We ran r²SCAN+rVV10 on the 121Sb Mössbauer parameters of In2Ca3Sb4 (space group No. 58) and found that its average isomer shift relative to InSb is 0.64 mm/s. We ran r²SCAN+rVV10 on the 121Sb Mössbauer parameters of Pd3MnBa2Sb4 (space group No. 115) and found that its average isomer shift relative to InSb is 0.40 mm/s.